Simulation summary

crystal & space group & functional & remark & result \\
\hline
orthorhombic Sn3GeO8 & #47 & PET-OMat-S (machine-learned potential) & - & cell volume 143.4 Å³; number of formula units Z 1; volume per atom 11.95 Å³ \\
cubic TaAuZn2 intermetallic & #225 & vdW-DF-cx & - & cell volume (Z = 4) 245.1 Å³ \\
monoclinic KClO3 & P21/m & BLYP & - & cell volume (10 atoms) 197.9 Å³; volume per atom 19.79 Å³ \\
trigonal Zr19O4N17 & #156 & DFT (PBEsol) & - & cell volume 478.4 Å³; number of atoms in the cell 40 \\
CrFe3S4 & P-43m & r2SCAN meta-GGA & doubtful & cell volume (Z = 1) 157.5 Å³; volume per atom 19.69 Å³ \\
RbK6O2 & Ibam & r2SCAN+rVV10 & - & cell volume (Z = 4) 1910 Å³; volume per atom 53.05 Å³ \\
tetragonal Ba5Bi2OSe & #123 & HSE06 hybrid DFT & - & cell volume (9 atoms) 341.9 Å³ \\
Pd2LiBi & Fm-3m & DFT (PBEsol) & - & cell volume 267.8 Å³; number of formula units Z 4; volume per atom 16.74 Å³ \\
ScCo2Sn & Fm-3m & optB86b-vdW & - & cell volume (16 atoms) 233.5 Å³; volume per atom 14.59 Å³ \\
orthorhombic Cu2SiP2Cl2 & #42 & DFT (PBE) & - & cell volume (28 atoms) 664.6 Å³ \\
hexagonal Hf2CN & #194 & r2SCAN meta-GGA & - & cell volume 99.06 Å³; number of formula units Z 2; volume per atom 12.38 Å³ \\
GaP (gallium phosphide) & - & r2SCAN meta-GGA & - & cell volume 164.4 Å³; number of formula units Z 4 \\
Cu2CdSnTeSe3 & Cm & HSE06+D3 & - & cell volume 398.2 Å³; number of atoms in the cell 16 \\
trigonal ZnTe (zinc telluride) & #156 & PET-OMat-S+D3(BJ) (machine-learned potential) & - & cell volume (Z = 8) 451.3 Å³; volume per atom 28.21 Å³ \\
cubic MgTe (magnesium telluride) & #216 & DFT (PBE) & - & cell volume (Z = 4) 281.6 Å³ \\
monoclinic Zn6TeS2Se3 & #5 & DFT (PBEsol) & - & cell volume (24 atoms) 530.9 Å³ \\
trigonal SbNbBi2Cl2 & #156 & PBE+D3(BJ) & - & cell volume (6 atoms) 145.9 Å³ \\
Pb4Bi2O9 & P-3m1 & DFT (PBE) & - & cell volume 253.5 Å³; number of atoms in the cell 15 \\
trigonal Ba3Hf2ZrO9 (barium hafnium zirconium oxide) & #164 & r2SCAN meta-GGA & - & cell volume (Z = 1) 220.1 Å³ \\
triclinic Bi8NiSi7O28 & #1 & r2SCAN meta-GGA & - & cell volume 600.2 Å³; number of atoms in the cell 44 \\
A15 Ti3Ir & Pm-3n & r2SCAN meta-GGA & - & cell volume (Z = 2) 124.7 Å³ \\
Ga4Al3Sb4As3 & Imm2 & r2SCAN meta-GGA & - & cell volume 738.9 Å³; number of formula units Z 2 \\
scheelite-type lutetium phosphate & - & HSE06 hybrid DFT & - & cell volume (Z = 4) 251.3 Å³ \\
cubic IrBi3 intermetallic & #204 & r2SCAN meta-GGA & - & cell volume 920.1 Å³; number of formula units Z 8 \\
orthorhombic HfZr2N2 (hafnium zirconium nitride) & #71 & r2SCAN+SOC & - & cell volume 143.9 Å³; number of atoms in the cell 10 \\
hexagonal As2S3 (arsenic(III) sulfide) & #185 & r2SCAN+rVV10 & - & cell volume 256.5 Å³; number of formula units Z 2 \\
LiTiPtIn & F-43m & r2SCAN meta-GGA & - & cell volume (Z = 4) 256.3 Å³ \\
orthorhombic Ca4PtGe3 (calcium platinum germanide) & #44 & r2SCAN meta-GGA & - & cell volume 395.0 Å³; number of formula units Z 2 \\
tetragonal SrMg2Cu2 intermetallic & #139 & MACE-MPA-0 (machine-learned potential) & - & cell volume (Z = 2) 225.1 Å³ \\
monoclinic Ga2Al10AsP7Sb4 & #8 & r2SCAN meta-GGA & - & cell volume 1126 Å³; number of atoms in the cell 48 \\
rhombohedral Mg3Cu2 intermetallic & #148 & r2SCAN meta-GGA & - & cell volume (hexagonal axes, 45 atoms) 783.9 Å³ \\
tetragonal Sr2SbTe2F3 & #129 & rev-vdW-DF2 & - & cell volume 383.5 Å³; number of formula units Z 2 \\